First-principles data

At the r2SCAN level, La3Cu2Zn3 (Cmcm) shows an interband ε2 (0.5 eV) of 86, an interband ε2 (0.75 eV) of 65, an interband ε2 (1 eV) of 52, an interband ε2 (1.25 eV) of 37, an interband ε2 (1.5 eV) of 26 and an interband ε2 (2 eV) of 19.
According to r2SCAN, B$_{6}$RuTm$_{2}$ (Pbam) has an interband ε2 (0.5 eV) of 13, an interband ε2 (0.75 eV) of 8.3, an interband ε2 (1 eV) of 11, an interband ε2 (1.25 eV) of 12, an interband ε2 (1.5 eV) of 15 and an interband ε2 (2 eV) of 18.
At the r2SCAN level, FeCo (Cmmm) shows an interband ε2 (3 eV) of 18 and an interband ε2 (5 eV) of 5.0.
According to r2SCAN, Fe$_{3}$Pt (R$\bar{3}$m) has an interband ε2 (0.5 eV) of 52, an interband ε2 (0.75 eV) of 38, an interband ε2 (1 eV) of 29, an interband ε2 (1.25 eV) of 23, an interband ε2 (1.5 eV) of 19 and an interband ε2 (2 eV) of 19.
According to r2SCAN, Au$_{6}$ScSi$_{2}$ (P4/mmm) has an interband ε2 (3 eV) of 14 and an interband ε2 (5 eV) of 5.7.
At the r2SCAN level, ScMoB2 (Amm2) shows an interband ε2 (3 eV) of 18 and an interband ε2 (5 eV) of 12.
According to r2SCAN+rVV10, Pt2SnBi2 (P21/m) has an interband ε2 (0.5 eV) of 77, an interband ε2 (0.75 eV) of 58, an interband ε2 (1 eV) of 44, an interband ε2 (1.25 eV) of 33, an interband ε2 (1.5 eV) of 28 and an interband ε2 (2 eV) of 23.
According to r2SCAN, La2MgPd3Ge4 (P-4m2) has an interband ε2 (0.5 eV) of 52, an interband ε2 (0.75 eV) of 32, an interband ε2 (1 eV) of 22, an interband ε2 (1.25 eV) of 18, an interband ε2 (1.5 eV) of 15 and an interband ε2 (2 eV) of 13.
According to r2SCAN, Au$_{5}$Mg (C2/m) has an interband ε2 (0.5 eV) of 51, an interband ε2 (0.75 eV) of 45, an interband ε2 (1 eV) of 27, an interband ε2 (1.25 eV) of 17, an interband ε2 (1.5 eV) of 11 and an interband ε2 (2 eV) of 5.0.
At the r2SCAN level, CuHf$_{6}$Zn$_{5}$ (Immm) shows an interband ε2 (3 eV) of 14 and an interband ε2 (5 eV) of 8.8.
At the r2SCAN level, Au$_{2}$MgSr (R$\bar{3}$m) shows an interband ε2 (0.5 eV) of 48, an interband ε2 (0.75 eV) of 32, an interband ε2 (1 eV) of 17, an interband ε2 (1.25 eV) of 15, an interband ε2 (1.5 eV) of 12 and an interband ε2 (2 eV) of 8.3.
According to r2SCAN, SrCu6As4 (I4/mmm) has an interband ε2 (0.5 eV) of 41, an interband ε2 (0.75 eV) of 25, an interband ε2 (1 eV) of 16, an interband ε2 (1.25 eV) of 14, an interband ε2 (1.5 eV) of 16 and an interband ε2 (2 eV) of 9.1.
According to r2SCAN, Ge$_{2}$La$_{6}$Si (Immm) has an interband ε2 (3 eV) of 13 and an interband ε2 (5 eV) of 7.3.
According to r2SCAN, InIr$_{2}$La$_{3}$Mg$_{3}$ (P$\bar{6}$2m) has an interband ε2 (0.5 eV) of 85, an interband ε2 (0.75 eV) of 42, an interband ε2 (1 eV) of 25, an interband ε2 (1.25 eV) of 28, an interband ε2 (1.5 eV) of 32 and an interband ε2 (2 eV) of 21.
At the r2SCAN+rVV10 level, Ir$_{2}$Sb$_{3}$Sr$_{3}$ (Cmcm) shows an interband ε2 (0.5 eV) of 47, an interband ε2 (0.75 eV) of 22, an interband ε2 (1 eV) of 17, an interband ε2 (1.25 eV) of 13, an interband ε2 (1.5 eV) of 13 and an interband ε2 (2 eV) of 10.
According to r2SCAN, AsPd$_{4}$Sn$_{3}$Sr$_{2}$ (P$\bar{4}$m2) has an interband ε2 (0.5 eV) of 62, an interband ε2 (0.75 eV) of 57, an interband ε2 (1 eV) of 37, an interband ε2 (1.25 eV) of 28, an interband ε2 (1.5 eV) of 16 and an interband ε2 (2 eV) of 8.5.